First-principles data

Ge2W (I4/mmm) was studied in HSE03, where its unit cell volume (6 atoms) equals 89.93 Å³. In$_{5}$Ga$_{3}$Te$_{4}$Se$_{4}$ (Cm) was studied in PET-MAD-S 1.6+D3(BJ) (machine-learned potential), where its unit cell volume (32 atoms) equals 940.0 Å³. Within r²SCAN, intermetallic Hf$_{2}$Zr$_{2}$Ti (Cmcm) is found to have a unit cell volume of 438.6 Å³ and a number of formula units Z of 4. Within HSE06, Nb2Os (P-3m1) is found to have a unit cell volume of 97.59 Å³ and a number of formula units Z of 2.